Calculated properties

Q: What does r²SCAN with spin–orbit coupling give for orthorhombic intermetallic MnCo2Ni5 (Fmm2)?
A: The Co orbital magnetic moment (spin quantization axis along b) is 0.077 μ_B and the orbital moment μL of Co for spins parallel to the c axis is 0.073 μ_B.

Task: estimate the r²SCAN result for the Mössbauer hyperfine parameters of 119Sn in orthorhombic intermetallic ErPdSn (Pnma).
Answer: isomer shift (IS) at the Sn site relative to CaSnO3 or SnO2 1.64 mm/s, quadrupolar splitting for Sn -0.99 mm/s, EFG Vzz (Sn) 12.0 ×10²¹ V/m² and η of the EFG at Sn 0.02

Q: What does r²SCAN give for hexagonal ScInTe2 (scandium indium telluride) (P-6m2) (m/n superlattice, m = 4, n = 4)?
A: The calculated VBM–CBM gap is 0.00 eV.

Q: What does r²SCAN give for cubic intermetallic Nb3AuGa (P2_13)?
A: The Nb-4d N(EF) per eV per Nb atom is 0.54, the Au-5d N(EF) per eV per Au atom is 0.096, the Ga-4s N(EF) per eV per Ga atom is 0.010 and the Ga-4p N(EF) per eV per Ga atom is 0.14.

Task: estimate the r²SCAN+U result for Mn5O8 (C2/m).
Answer: elastic modulus c11 253 GPa, elastic modulus c12 82.1 GPa, elastic modulus c13 118 GPa, elastic modulus c22 312 GPa, elastic modulus c23 105 GPa and elastic modulus c33 264 GPa

Q: What does RPA@r²SCAN give for MgHfIrGa (F-43m)?
A: The formation enthalpy is -0.53 eV/atom.

Q: What does r²SCAN with spin–orbit coupling give for monoclinic NaHg2GaF8 (sodium mercury gallium fluoride) (P2/m)?
A: The valence-band spin-splitting energy is 0.00 meV, the k-linear spin-splitting coefficient of the valence band is 0.00 eV Å, the spin-orbit-induced spin splitting in the conduction band is 0.00 meV and the CB spin-splitting coefficient α is 0.00 eV Å.

Task: estimate the SCAN+rVV10 result for BaMgTe2 (P4/mmm) (remark: doubtful: the cell and its end members may not have kept one structure).
Answer: E_mix (ref. BaTe and MgTe, both Fm-3m) 263.6 meV per atom